According to r2SCAN meta-GGA, NiLa₃Ge₂ (space group Pnma) has an E_hull of 2 meV/atom, a cohesive energy (E_coh) of 4.85 eV per atom, a total DOS at the Fermi energy of 0.37 per eV per atom, a bare Sommerfeld coefficient of 5.28 mJ/(mol K²) and a ρ of 6.52 g/cc.

At the r2SCAN meta-GGA level, Co₃LaSi₇ (space group R3̄c) shows an E_hull of 133 meV/atom, a cohesive energy (E_coh) of 4.98 eV per atom, a total DOS at the Fermi energy of 0.17 per eV per atom, a bare Sommerfeld coefficient of 4.5 mJ/(mol K²) and a ρ of 5.56 g/cc.

According to r2SCAN meta-GGA, SnZn₇La₂ (space group P4̄m2) has an E_hull of 40 meV/atom, a cohesive energy (E_coh) of 2.56 eV per atom, a total DOS at the Fermi energy of 0.41 per eV per atom, a bare Sommerfeld coefficient of 9.7 mJ/(mol K²), a ρ of 7.04 g/cc and a formation energy per atom including spin-orbit coupling of -0.423 eV per atom.

According to r2SCAN meta-GGA, Al₁₂NiFe (space group Amm2) has an E_hull of 52 meV/atom, a cohesive energy (E_coh) of 3.88 eV per atom, a total DOS at the Fermi energy of 0.43 per eV per atom, a bare Sommerfeld coefficient of 14.1 mJ/(mol K²) and a ρ of 3.52 g/cc.

According to r2SCAN meta-GGA, Cu₃Se₂S (space group Cc) has an E_hull of 19 meV/atom, a cohesive energy (E_coh) of 3.50 eV per atom, a total DOS at the Fermi energy of 0.81 per eV per atom, a bare Sommerfeld coefficient of 11.52 mJ/(mol K²) and a ρ of 5.51 g/cc.

At the r2SCAN meta-GGA level, TiP-type HfAs (space group P6₃/mmc) shows an E_hull of 0.0 meV/atom, a cohesive energy (E_coh) of 5.77 eV per atom, a total DOS at the Fermi energy of 0.29 per eV per atom, a bare Sommerfeld coefficient of 1.36 mJ/(mol K²), a ρ of 10.65 g/cc and a formation energy per atom including spin-orbit coupling of -1.152 eV per atom.

According to r2SCAN meta-GGA, BiRh₃La (space group Imma) has an E_hull of 111 meV/atom, a cohesive energy (E_coh) of 4.94 eV per atom, a total DOS at the Fermi energy of 0.44 per eV per atom, a bare Sommerfeld coefficient of 5.20 mJ/(mol K²), a ρ of 10.88 g/cc and a formation energy per atom including spin-orbit coupling of -0.406 eV per atom.

According to r2SCAN meta-GGA, V₂BC (space group Cmcm) has an E_hull of 46 meV/atom, a cohesive energy (E_coh) of 6.51 eV per atom, a total DOS at the Fermi energy of 0.49 per eV per atom, a bare Sommerfeld coefficient of 4.64 mJ/(mol K²) and a ρ of 5.69 g/cc.